With PET-OMat-S (machine-learned potential), we obtain for ZnZrO$_{3}$ (R3c) a lowest ω$_{opt}$(Γ) (< 0 if imaginary) of 57.51 cm⁻¹.